Computed values

| Compound | Space group | Method | Result |
|---|---|---|---|
| PbSb | No. 187 | PBE | volume of the conventional unit cell (2 atoms) 59.66 Å³ |
| ZrSi₄C₅ | No. 44 | GFN1-xTB (tight binding) | unit cell volume (20 atoms) 243.3 Å³; volume per atom 12.16 Å³ |
| NiSr₂F₈ | No. 12 | r²SCAN+U | unit cell volume 319.9 Å³; number of formula units Z 2; volume per atom 14.54 Å³ |
| WZ InP | - | GFN1-xTB (tight binding) | unit-cell volume 106.8 Å³; number of atoms in the cell 4; volume per atom 26.70 Å³ |